Calculated properties

Compound, Symmetry, Method, Remark, Result
CrHf3Se8, No. 166, r2SCAN+rVV10, -, highest lattice vibrational frequency 250 cm⁻¹; phonon band center 144 cm⁻¹; ΘD from the first moment of the phonon DOS 276 K; largest gap in the phonon spectrum 11 cm⁻¹; phonon zero-point energy EZP 26.8 meV/atom; specific isochoric heat capacity cv at T = 298 K 0.234 J g⁻¹ K⁻¹
BaCaP4O12, P21/c, r²SCAN, -, highest lattice vibrational frequency 1328 cm⁻¹; highest zone-centre LO frequency 1328 cm⁻¹; phonon band center 506 cm⁻¹; ΘD from the first moment of the phonon DOS 971 K; largest gap in the phonon spectrum 124 cm⁻¹; phonon zero-point energy EZP 94.2 meV/atom
L12 Pd3Sn, Pm-3m, r²SCAN, -, highest lattice vibrational frequency 209 cm⁻¹; phonon band center 125 cm⁻¹; ΘD from the first moment of the phonon DOS 240 K; largest gap in the phonon spectrum 0 cm⁻¹; phonon zero-point energy EZP 23.3 meV/atom; specific isochoric heat capacity cv at T = 298 K 0.220 J g⁻¹ K⁻¹
LaScRuO6, No. 149, r²SCAN, "has imaginary modes; may be too low, without LO-TO splitting", highest lattice vibrational frequency 711 cm⁻¹
Ag3(SeO4)F, No. 215, r²SCAN, -, highest lattice vibrational frequency 853 cm⁻¹; highest zone-centre LO frequency 849 cm⁻¹; phonon band center 262 cm⁻¹; ΘD from the first moment of the phonon DOS 502 K; largest gap in the phonon spectrum 389 cm⁻¹; phonon zero-point energy EZP 48.7 meV/atom
Pb2YSbO6, No. 15, r²SCAN, -, highest lattice vibrational frequency 732 cm⁻¹; phonon band center 286 cm⁻¹; ΘD from the first moment of the phonon DOS 549 K; largest gap in the phonon spectrum 63 cm⁻¹; phonon zero-point energy EZP 53.2 meV/atom; specific isochoric heat capacity cv at T = 298 K 0.285 J g⁻¹ K⁻¹
PrB2O4Cl, No. 2, r²SCAN, -, highest lattice vibrational frequency 1575 cm⁻¹; highest zone-centre LO frequency 1567 cm⁻¹; phonon band center 533 cm⁻¹; ΘD from the first moment of the phonon DOS 1022 K; largest gap in the phonon spectrum 103 cm⁻¹; phonon zero-point energy EZP 99.0 meV/atom
tetragonal YC2, I4/mmm, r²SCAN, -, highest lattice vibrational frequency 1678 cm⁻¹; phonon band center 436 cm⁻¹; ΘD from the first moment of the phonon DOS 837 K; largest gap in the phonon spectrum 1104 cm⁻¹; phonon zero-point energy EZP 81.1 meV/atom; specific isochoric heat capacity cv at T = 298 K 0.493 J g⁻¹ K⁻¹
BaSi2As2, No. 105, r2SCAN+rVV10, -, highest lattice vibrational frequency 458 cm⁻¹; phonon band center 205 cm⁻¹; ΘD from the first moment of the phonon DOS 392 K; largest gap in the phonon spectrum 40 cm⁻¹; phonon zero-point energy EZP 38.0 meV/atom; specific isochoric heat capacity cv at T = 298 K 0.327 J g⁻¹ K⁻¹
magnesium tetraboride, No. 62, r²SCAN, -, highest lattice vibrational frequency 1135 cm⁻¹; highest zone-centre LO frequency 1135 cm⁻¹; phonon band center 593 cm⁻¹; ΘD from the first moment of the phonon DOS 1138 K; largest gap in the phonon spectrum 68 cm⁻¹; phonon zero-point energy EZP 110.3 meV/atom
Sr2FeAlO6, No. 123, r2SCAN+U, "may be too low, without LO-TO splitting", highest lattice vibrational frequency 714 cm⁻¹
Ba3Ta5O15, No. 127, r²SCAN, "has imaginary modes; may be too low, without LO-TO splitting", highest lattice vibrational frequency 900 cm⁻¹